r2SCAN gives a (100)-oriented AlGeLaO6Sr surface [F-43m] (remark: may be polar) a surface energy of 1.65 J/m².
r²SCAN+rVV10 gives a (112)-oriented FeSiZr surface [Pnma] a surface energy of 2.37 J/m².
r2SCAN gives a (10-14)-oriented Ca2FN surface [R-3m] a surface energy of 0.71 J/m².
r2SCAN predicts that the (10-1) surface of Zr2PtSi2 [C2/m] has a surface energy of 2.03 J/m².
PET-OMAD-S (machine-learned potential) gives a (100)-oriented MgPb4Se5 surface [C2/m] (18.3 Å thick) a surface energy of 0.43 J/m².
r2SCAN gives a (011)-oriented O4Rb4Sn surface [P-1] a surface energy of 0.30 J/m².
r²SCAN+rVV10 predicts that the (010) surface of BaRh2Se4 [Pmmn] (remark: may be polar) has a surface energy of 1.13 J/m².
r2SCAN gives a (102)-oriented AgCo2O4 surface [P2/m] a surface energy of 0.85 J/m².
SevenNet-l3i5 (machine-learned potential) gives the (010) surface of CoAsS [Pmn21] (18.1 Å film) a surface energy of 1.67 J/m².
r2SCAN predicts that a (310)-oriented Mn5S8Sc2 surface [I4/mmm] has a surface energy of 0.57 J/m².
LDA predicts that the (110) surface of Sc2Cu2Sn [Cmmm] (7.9 Å film) (remark: doubtful: it includes the strain energy of another functional's geometry) has a surface energy of 1.65 J/m².
r2SCAN predicts that a (10-11)-oriented BiLu surface [P-6m2] has a surface energy of 0.71 J/m².
r²SCAN+rVV10 gives a (20-1)-oriented ordered ZnGeSb0.5As1.5 surface [C2] (remark: may be polar) a surface energy of 0.91 J/m².
r2SCAN predicts that a (310)-oriented AlLi surface [Pm-3m] has a surface energy of 0.81 J/m².
r2SCAN predicts that a (103)-oriented Al2CuN4P surface [I-42m] has a surface energy of 2.44 J/m².
r²SCAN+rVV10 predicts that a (101)-oriented Cl6PdS2 surface [P-1] has a surface energy of 0.18 J/m².